Computed values

* CePt2Si2 in P4/nmm: r2SCAN density 10.9 g/cm³
* Ge1 La2 Ni4 Sb3 in P-4m2: r2SCAN density 8.13 g/cm³